Mg2ZnCdO4 [I-4, #82] | MACE-MPA-0 (machine-learned potential) | cell volume V: 212.8 Å³ | number of atoms in the cell: 16
chalcopyrite magnesium silicon phosphide [I-42d, #122] | PET-OMat-S (machine-learned potential) | cell volume V: 338.9 Å³ | number of atoms in the cell: 16 | volume per atom: 21.18 Å³
K2GaScO4 [P2/m] | HSE06 | cell volume V: 103.2 Å³ | number of atoms in the cell: 8
Mo2Sn30Ge15Si15Bi2 [P1, #1] | r²SCAN | cell volume V (64 atoms): 1824 Å³